First-principles data

orthorhombic Ir1 Ni1 Si2 (space group #26) was studied in PET-OMat-S (machine-learned potential), where its cell volume (Z = 2) equals 106.5 Å³.